{"compound": "NaAlF4", "space_group": "Cmcm", "method": "DFT-r2SCAN", "unit-cell volume [Å³]": 280.3, "number of atoms in the cell": 24}
{"compound": "GdFeNi4Si3", "space_group": "P4/mmm", "method": "DFT-r2SCAN", "unit-cell volume (9 atoms) [Å³]": 119.4}
{"compound": "InBiTa2O8", "space_group": "I-4", "method": "CHGNet 0.3.0+D3(BJ) (machine-learned potential)", "unit-cell volume [Å³]": 299.6, "number of formula units Z": 2}
{"compound": "C2H6Hg", "space_group": "P2_1/c", "method": "rVV10", "unit-cell volume [Å³]": 381.7, "number of atoms in the cell": 36, "volume per atom [Å³]": 10.60}
{"compound": "Mg5SSe4", "space_group": "Immm", "method": "PET-OMAD-S (machine-learned potential)", "unit-cell volume (20 atoms) [Å³]": 392.7}
{"compound": "CdHg2S2Se", "space_group": "R3m", "method": "WC", "unit-cell volume (hexagonal axes, 18 atoms) [Å³]": 477.4, "volume per atom [Å³]": 26.52}
{"compound": "ScAgTe2", "space_group": "R3m", "method": "DFT-HSE06", "unit-cell volume (hexagonal axes) [Å³]": 351.8, "number of atoms in the cell": 12}
{"compound": "MnIn12", "space_group": "Im-3", "method": "DFT-r2SCAN", "unit-cell volume (Z = 2) [Å³]": 650.6}
{"compound": "Cu2Hf2O5", "space_group": "P-1", "method": "DFT-r2SCAN", "unit-cell volume [Å³]": 261.4, "number of atoms in the cell": 18, "volume per atom [Å³]": 14.52}
{"compound": "SrCaPb", "space_group": "Pnma", "method": "DFT-r2SCAN", "unit-cell volume (Z = 4) [Å³]": 427.9}
{"compound": "antiperovskite Ni3InC", "method": "DFT-PBEsol", "unit-cell volume [Å³]": 55.80, "number of atoms in the cell": 5}
{"compound": "Fe8Co7Ni", "space_group": "P4/mmm", "method": "DFT-PBE", "unit-cell volume (Z = 1) [Å³]": 184.3, "volume per atom [Å³]": 11.52}